[r²SCAN+rVV10] BiPt₄Te₈ (R3̄m): interband imaginary permittivity ε″ at 3 eV = 8.6, interband imaginary permittivity ε″ at 5 eV = 6.8